Simulation summary

| Compound | Symmetry | Method | Result |
|---|---|---|---|
| K2TcI2Br4 | C2/m | r2SCAN with spin–orbit coupling | orbital magnetic moment of bromine with spins along the b axis 0.003 Bohr magnetons |
| La3Co4Ga4 | I-43m | r2SCAN with spin–orbit coupling | orbital moment μ_L of Co with magnetisation parallel to [101] 0.075 Bohr magnetons; orbital moment μ_L of Co with magnetisation parallel to [1 0 −1] 0.074 Bohr magnetons |
| Fe6NiPd5 | Immm | r2SCAN with spin–orbit coupling | orbital magnetic moment of nickel with spins along the a axis 0.048 Bohr magnetons |
| MgCoGa | I4mm | r2SCAN with spin–orbit coupling | orbital magnetic moment of cobalt with spins along the a axis 0.064 Bohr magnetons |
| Co2ZnIn5 | P42/m | r2SCAN with spin–orbit coupling | orbital moment per Co atom (M ∥ c) 0.032 Bohr magnetons; orbital magnetic moment of cobalt with spins along the a axis 0.036 Bohr magnetons |
| TaV2Se4S2 | P3m1 | r2SCAN with spin–orbit coupling | orbital moment per Ta atom (M ∥ c) 0.004 Bohr magnetons |
| VCoP2 | Pmc21 | r2SCAN with spin–orbit coupling | orbital magnetic moment of vanadium with spins along the a axis -0.002 Bohr magnetons; orbital magnetic moment of cobalt with spins along the a axis 0.004 Bohr magnetons; orbital magnetic moment of vanadium with spins along the b axis -0.002 Bohr magnetons; orbital magnetic moment of cobalt with spins along the b axis 0.004 Bohr magnetons |
| TiMn2AlC2 | P6_3/mmc | r2SCAN with spin–orbit coupling | orbital moment per Ti atom (M ∥ c) -0.007 Bohr magnetons |
| TiTaFe2 | P4/mmm | r2SCAN with spin–orbit coupling | orbital moment per Fe atom (M ∥ c) 0.032 Bohr magnetons; orbital magnetic moment of iron with spins along the a axis 0.030 Bohr magnetons |
| NbCoPt2 | Pmmn | r2SCAN with spin–orbit coupling | orbital magnetic moment of cobalt with spins along the b axis 0.059 Bohr magnetons; orbital moment per Co atom (M ∥ c) 0.039 Bohr magnetons |
| Fe2Te | P-3m1 | r2SCAN with spin–orbit coupling | orbital magnetic moment of tellurium with spins along the a axis -0.008 Bohr magnetons |
| A-site-ordered perovskite LaMn3Cr4O12 | - | r2SCAN with spin–orbit coupling | orbital magnetic moment of manganese with spins along the a axis -0.008 Bohr magnetons; orbital magnetic moment of chromium with spins along the a axis -0.024 Bohr magnetons |
| Co2RhIr2 | P-3m1 | r2SCAN with spin–orbit coupling | orbital moment per Co atom (M ∥ c) 0.101 Bohr magnetons; orbital moment per Rh atom (M ∥ c) 0.005 Bohr magnetons; orbital magnetic moment of rhodium with spins along the a axis -0.011 Bohr magnetons |
| Zr2TaFe | P4mm | r2SCAN with spin–orbit coupling | orbital moment per Ta atom (M ∥ c) -0.019 Bohr magnetons; orbital moment per Fe atom (M ∥ c) 0.038 Bohr magnetons; orbital magnetic moment of iron with spins along the a axis 0.038 Bohr magnetons |
| Y2CrZnC | P4/mmm | r2SCAN with spin–orbit coupling | orbital moment per Zn atom (M ∥ c) -0.002 Bohr magnetons; orbital magnetic moment of chromium with spins along the a axis -0.020 Bohr magnetons; orbital magnetic moment of zinc with spins along the a axis -0.001 Bohr magnetons |
| MnZrSe4 | C2/m | r2SCAN with spin–orbit coupling | orbital magnetic moment of manganese with spins along the b axis 0.033 Bohr magnetons; orbital moment μ_L of Mn with magnetisation parallel to [4 0 −1] 0.033 Bohr magnetons; orbital moment μ_L of Zr with magnetisation parallel to [4 0 −1] 0.002 Bohr magnetons |